Formula  Symmetry  Method  Result
BaMn8O16  P2/c  r²SCAN+U  electron effective mass perpendicular to the ab plane 2.4 m₀; m_e* along b 5.2 m₀
Cu2InAlSe3S  P1  DFT (r2SCAN)  electron effective mass at 15° from the b axis 0.13 m₀; electron effective mass at 18° from the normal to the bc plane 0.14 m₀; electron effective mass along a direction 17° from the reciprocal axis c* 0.16 m₀
Ba2Cu(BO3)2  C2/m  DFT (r2SCAN)  m_e* along b 1.5 m₀
Sr3Co2O4Cl2  I4/mmm  r²SCAN+U  effective mass of electrons in the (001) plane 1.4 m₀; electron mass parallel to the c-axis 34 m₀
BaThBr6  Pmma  r²SCAN+rVV10  electron effective mass along a 12 m₀; electron mass parallel to the c-axis 13 m₀; m_e* along b 18 m₀
C11H13N2O2PS  P-1  r²SCAN+rVV10  electron effective mass at 13° from [1−1−1] 14 m₀; electron effective mass at 12° from [01−1] 23 m₀; electron effective mass at 5° from the a axis 48 m₀
Te2SO4F6  P212121  DFT (r2SCAN)  m_e* along b 3.6 m₀; electron effective mass along a 4.5 m₀; electron mass parallel to the c-axis 14 m₀
Bi2NiPdO6  P21/c  r²SCAN+U  effective electron mass at 6° to the c direction 1.1 m₀; electron effective mass at 6° from the normal to the bc plane 1.3 m₀; m_e* along b 1.4 m₀